Within r2SCAN meta-GGA, In3ScN4 [#156] is found to have a volume of the conventional unit cell of 122.2 Å³, a number of formula units Z of 1 and a volume per atom of 15.27 Å³.
Sn3GeSi6 [#160] was studied in optB88-vdW, where its volume of the conventional unit cell (hexagonal axes) equals 757.8 Å³, its number of formula units Z equals 3 and its volume per atom equals 25.26 Å³.
RbMo3Te3 [#176] was studied in r²SCAN+rVV10, where its volume of the conventional unit cell (14 atoms) equals 386.4 Å³.
Within r2SCAN meta-GGA, Y2Mo3O12 [#32] is found to have a volume of the conventional unit cell of 1132 Å³ and a number of formula units Z of 4.
Within r²SCAN+rVV10, Co2AlGe2 [#156] is found to have a volume of the conventional unit cell (5 atoms) of 65.10 Å³.
LuCuAl [P63/mmc] was studied in PET-OMAD-S (machine-learned potential), where its volume of the conventional unit cell equals 107.2 Å³, its number of atoms in the cell equals 6 and its volume per atom equals 17.86 Å³.
Bi9VO16 [#81] was studied in r2SCAN meta-GGA, where its volume of the conventional unit cell equals 431.1 Å³, its number of atoms in the cell equals 26 and its volume per atom equals 16.58 Å³.
TiMo3Sn2 [P4/mbm] was studied in r2SCAN meta-GGA, where its volume of the conventional unit cell equals 681.1 Å³, its number of atoms in the cell equals 36 and its volume per atom equals 18.92 Å³.
Within r2SCAN meta-GGA, CaLaZn10 [#47] is found to have a volume of the conventional unit cell of 209.5 Å³ and a number of atoms in the cell of 12.
PdPt7Ge2 [#8] was studied in r2SCAN meta-GGA, where its volume of the conventional unit cell (20 atoms) equals 321.2 Å³.
Ba2FeNbO6 [#65] was studied in r²SCAN+U, where its volume of the conventional unit cell (Z = 4) equals 538.4 Å³ and its volume per atom equals 13.46 Å³.
Zn2GeTe4 [#121] was studied in r2SCAN meta-GGA, where its volume of the conventional unit cell (14 atoms) equals 434.2 Å³ and its volume per atom equals 31.02 Å³.
NbWSiC3 [#156] was studied in HISS+SOC, where its volume of the conventional unit cell equals 72.90 Å³ and its number of atoms in the cell equals 6.
Within PET-MAD-S 1.6 (machine-learned potential), CdPbSi [#194] is found to have a volume of the conventional unit cell of 140.7 Å³ and a number of formula units Z of 2.
CdAu4Ge2S7 [#9] was studied in HSE06 hybrid DFT, where its volume of the conventional unit cell equals 1344 Å³ and its number of formula units Z equals 4.
SnPdSe4 [P2/m] was studied in vdW-DF (remark: doubtful: it relaxed to a cell whose proportions differ from the given one's by over 8%), where its volume of the conventional unit cell equals 161.0 Å³ and its number of atoms in the cell equals 6.